At the EAM (force field) level, Ni2PtFe3 [C2/m] shows a unit cell volume of 136.1 Å³, a number of formula units Z of 2 and a volume per atom of 11.34 Å³.
According to MACE-MPA-0 (machine-learned potential), Cs2RbKCd4Sb2As2 [P1] has a unit cell volume of 834.1 Å³, a number of formula units Z of 2 and a volume per atom of 34.75 Å³.
According to r2SCAN, Li5CuO4 [C2/m] has a unit cell volume of 187.0 Å³ and a number of atoms in the cell of 20.
According to r2SCAN, ScNbN2 [P63/mmc] has a unit cell volume of 86.40 Å³, a number of atoms in the cell of 8 and a volume per atom of 10.80 Å³.
At the BEEF-vdW level, Ti5NbIr6 [Immm] shows a unit cell volume (Z = 2) of 366.6 Å³ and a volume per atom of 15.27 Å³.
According to r2SCAN, Ag5BeF4 [P4/n] has a unit cell volume (20 atoms) of 298.6 Å³.
According to r2SCAN, SrZn2InAl [I4mm] has a unit cell volume of 225.4 Å³, a number of formula units Z of 2 and a volume per atom of 22.54 Å³.
According to r²SCAN-L, CaZnAl2 [R-3m] has a unit cell volume (hexagonal axes) of 260.8 Å³, a number of atoms in the cell of 12 and a volume per atom of 21.73 Å³.
According to PBEsol, B2AsP [P-4m2] has a unit cell volume of 50.25 Å³ and a number of formula units Z of 1.
At the r2SCAN level, Zr3Mo2Co2Si2 [P21] shows a unit cell volume of 1164 Å³ and a number of formula units Z of 8.
According to r²SCAN+U, MgPdV2O6 [P1] has a unit cell volume (80 atoms) of 935.2 Å³.
At the LDA level, ordered Ge0.75Si0.25O2 [R-3] shows a unit cell volume (hexagonal axes) of 295.1 Å³ and a number of atoms in the cell of 36.
According to r²SCAN+rVV10, VCr2InB4 [Pmmm] has a unit cell volume (Z = 1) of 76.19 Å³ and a volume per atom of 9.524 Å³.
At the r2SCAN level, Ca3Pt4In7 [C2/m] shows a unit cell volume of 627.5 Å³ and a number of formula units Z of 2.
According to r2SCAN, Fe2BiSbO8 [Immm] (remark: not the ground state) has a unit cell volume (24 atoms) of 278.1 Å³.
According to optB86b-vdW, AcBiTe [P4/nmm] has a unit cell volume (6 atoms) of 208.9 Å³ and a volume per atom of 34.81 Å³.
According to r2SCAN, LiLaTiO4 [P4/nmm] has a unit cell volume of 171.7 Å³ and a number of atoms in the cell of 14.
According to HSE06, YCrGeO5 [Pbam] has a unit cell volume of 351.0 Å³ and a number of atoms in the cell of 32.
At the vdW-DF2 level, CrFeCl4 [Cm] shows a unit cell volume of 282.4 Å³ and a number of atoms in the cell of 12.
According to r2SCAN, TaVGe [Imma] has a unit cell volume (Z = 4) of 179.9 Å³ and a volume per atom of 14.99 Å³.
According to r2SCAN, Li2UMo2O10 [P-1] has a unit cell volume of 228.0 Å³, a number of atoms in the cell of 15 and a volume per atom of 15.20 Å³.
According to r2SCAN, hexagonal hafnium diboride has a unit cell volume of 29.64 Å³ and a number of formula units Z of 1.
According to HSE06+D3, Sb3AsSe6 [P21/m] has a unit cell volume (20 atoms) of 553.9 Å³ and a volume per atom of 27.70 Å³.
At the PBEsol level, YGaF6 [Fm-3m] shows a unit cell volume (32 atoms) of 532.6 Å³.